DFT-r2SCAN run on orthorhombic UFe6Ga6 (Immm) finished: volume = 14.3 Å³ per atom